Computed values

Compound  Symmetry  Method  Result
CoRh3Pt  Cmcm  DFT-r2SCAN  unit cell volume 272.2 Å³; number of formula units Z 4
Hf2SnO5  P21/c  r²SCAN+rVV10  unit cell volume 822.4 Å³; number of atoms in the cell 64